* Pt<sub>5</sub>Cu<sub>2</sub>Si (Pbam): r2SCAN meta-GGA R at λ = 450 nm 53 %, R at λ = 550 nm 59 %, R at λ = 633 nm 63 %, R at λ = 650 nm 63 %
* IrPd<sub>3</sub>Pt<sub>4</sub> (I4/mmm): r2SCAN meta-GGA R at λ = 450 nm 72 %, R at λ = 550 nm 76 %, R at λ = 633 nm 78 %, R at λ = 650 nm 78 %
* SrAu<sub>3</sub>Be (P4/nmm): r2SCAN meta-GGA R at λ = 450 nm 60 %, R at λ = 550 nm 64 %, R at λ = 633 nm 64 %, R at λ = 650 nm 65 %
* Fe<sub>5</sub>Zn<sub>2</sub>Ga (I4/mmm): r2SCAN meta-GGA R at λ = 450 nm 55 %, R at λ = 550 nm 59 %, R at λ = 633 nm 62 %, R at λ = 650 nm 62 %
* HfZrPd<sub>2</sub>Cu<sub>2</sub>Al<sub>2</sub> (P-4m2): r2SCAN meta-GGA R at λ = 450 nm 39 %, R at λ = 550 nm 39 %, R at λ = 633 nm 51 %, R at λ = 650 nm 53 %
* MgCu2-type YbNi<sub>2</sub>: r2SCAN meta-GGA R at λ = 450 nm 47 %, R at λ = 550 nm 58 %, R at λ = 633 nm 58 %, R at λ = 650 nm 58 %
* Zr<sub>3</sub>NiPt<sub>2</sub>Zn<sub>2</sub>Al (Amm2): r2SCAN meta-GGA R at λ = 450 nm 53 %, R at λ = 550 nm 57 %, R at λ = 633 nm 61 %, R at λ = 650 nm 60 %
* Ag<sub>5</sub>Au<sub>5</sub>Al<sub>2</sub> (C2/m): r2SCAN meta-GGA R at λ = 450 nm 66 %, R at λ = 550 nm 72 %, R at λ = 633 nm 80 %, R at λ = 650 nm 81 %
* Y2ScZn3 (P4/mmm): r2SCAN meta-GGA R at λ = 450 nm 48 %, R at λ = 550 nm 49 %, R at λ = 633 nm 48 %, R at λ = 650 nm 48 %
* Rh9Ir2Pd (P4/mmm): r2SCAN meta-GGA R at λ = 450 nm 77 %, R at λ = 550 nm 81 %, R at λ = 633 nm 82 %, R at λ = 650 nm 82 %
* YPt<sub>5</sub>Al<sub>2</sub> (I4/mmm): r2SCAN meta-GGA R at λ = 450 nm 55 %, R at λ = 550 nm 52 %, R at λ = 633 nm 50 %, R at λ = 650 nm 50 %
* ScRuZn (I4mm): r2SCAN meta-GGA R at λ = 450 nm 48 %, R at λ = 550 nm 45 %, R at λ = 633 nm 50 %, R at λ = 650 nm 51 %